First-principles data

At the PBEsol, quasi-harmonic to first order, at constant pressure level, PtO in P4_2/mmc shows a heat capacity at constant pressure at 300 K by PBEsol of 38.8 J/(mol K).
According to PBEsol, quasi-harmonic to first order, at constant pressure, with the electrons' part, if any, NaNb3O6 in Immm has a heat capacity at constant pressure at 300 K by PBEsol of 197 J/(mol K).
At the PET-OMAD-S (machine-learned potential) level, cubic Rb2Se shows a lowest optical phonon at the zone centre (negative if imaginary) of 77.24 cm⁻¹, a mean linear thermal expansion coefficient at 300 K of 22.47 10⁻⁶/K, a mean Grüneisen parameter at 300 K of 1.042, a heat capacity at constant pressure at 300 K of 75.54 J/(mol K) and an entropy at 298.15 K of 159.66 J/(mol K). As measured, it has a heat capacity of 74.7 J/(mol K) (powder, 298.15 K, from fit to data at 310-800 K, differential scanning calorimetry).
According to PBEsol, 2H-LiNbS2 has a lowest optical phonon at the zone centre (negative if imaginary) of 61.22 cm⁻¹, a mean linear thermal expansion coefficient at 300 K of 12.02 10⁻⁶/K, a thermal expansion coefficient across the c axis at 300 K of 7.756 10⁻⁶/K, a thermal expansion coefficient along the c axis at 300 K of 20.55 10⁻⁶/K, a mean Grüneisen parameter at 300 K of 1.351 and a heat capacity at constant pressure at 300 K of 86.32 J/(mol K).
According to PET-OMAD, anharmonic (SCPH), at 300 K (on a structure that the potential relaxed and DFT didn't), PbCdF4 in R-3m (temperature: 300) has a volume at 300 K by SCPH in a learned potential of 15.34 Å³ per atom and a vibrational entropy at 300 K by SCPH in a learned potential of 196.2 J/(mol K).
At the PBEsol+DMFT at 600 K level, 4H-BaRuO3 in P63/mmc (double counting: following, kelvin: 600) shows a magnetic ions' share of the states at the poorer edge of the gap by DMFT, taken as 0 if there is no gap or a wide band sets it of 0.0 % and an electronic heat capacity coefficient by DMFT of 21.0 mJ/(mol K²).
At the PBEsol level, MoPt2 in Immm shows a lowest optical phonon at the zone centre (negative if imaginary) of 110.9 cm⁻¹, a mean linear thermal expansion coefficient at 300 K of 7.587 10⁻⁶/K, a mean Grüneisen parameter at 300 K of 2.587, a heat capacity at constant pressure at 300 K of 73.98 J/(mol K) and an entropy at 298.15 K of 105.57 J/(mol K).
At the PET-OMAD-S (machine-learned potential) level, fluorite-type SrBr2 shows a lowest optical phonon at the zone centre (negative if imaginary) of 104.6 cm⁻¹, a mean linear thermal expansion coefficient at 300 K of 27.68 10⁻⁶/K, a mean Grüneisen parameter at 300 K of 2.040, a heat capacity at constant pressure at 300 K of 77.31 J/(mol K) and an entropy at 298.15 K of 143.28 J/(mol K). When SrBr2 (P4/n) is measured, the heat capacity is 75.3 J/(mol K) (298 K) and the standard entropy is 33.8 cal/(mol K) (298.15 K).
According to PET-OMAD-S (machine-learned potential), ordered MgSe0.5S0.5 in P4/mmm has a mean linear thermal expansion coefficient at 300 K of 18.11 10⁻⁶/K, a mean Grüneisen parameter at 300 K of 1.848, a heat capacity at constant pressure at 300 K of 47.72 J/(mol K) and an entropy at 298.15 K of 60.08 J/(mol K).
At the a learned potential, quasi-harmonic to first order, at constant pressure, on a structure that the potential relaxed and DFT didn't level, Lu2SnC MAX phase shows a heat capacity at constant pressure at 300 K by a learned potential of 90.8 J/(mol K).
At the PBEsol level, SrTl in Pm-3m shows a mean linear thermal expansion coefficient at 300 K of 20.32 10⁻⁶/K, a mean Grüneisen parameter at 300 K of 1.442, a heat capacity at constant pressure at 300 K of 51.48 J/(mol K) and an entropy at 298.15 K of 109.38 J/(mol K).
According to PBEsol, quasi-harmonic to first order, at constant pressure, with the electrons' part, if any, PrMgAu2 in P6_3/mmc has a heat capacity at constant pressure at 300 K by PBEsol of 100.8 J/(mol K).